DFT-r2SCAN predicts that cubic Nb12Mn3Sn (Fm-3) has a cell volume (Z = 4) of 1124 Å³ and a volume per atom of 17.57 Å³.

revPBE gives cadmium thiogallate (CdGa2S4) a cell volume of 343.0 Å³ and a number of formula units Z of 2.

HISS gives CoRh3Fe2Ga2 (Fmmm) a cell volume (Z = 4) of 423.1 Å³.

r2SCAN+U predicts that MnHPO4 (C2/c) has a cell volume of 302.4 Å³ and a number of atoms in the cell of 28.

DFT-r2SCAN gives rock-salt VN (Fm-3m) a cell volume of 71.36 Å³ and a number of formula units Z of 4.

DFT-r2SCAN predicts that trigonal silicon monoarsenide (SiAs) (P-3m1) has a cell volume (Z = 2) of 96.44 Å³.

DFT-r2SCAN gives Ba4TeSI2 (P-1) a cell volume (Z = 2) of 642.8 Å³.

r2SCAN+U predicts that hexagonal CoFeIn2AlO7 (P6_3mc) has a cell volume of 275.8 Å³, a number of formula units Z of 2 and a volume per atom of 11.49 Å³.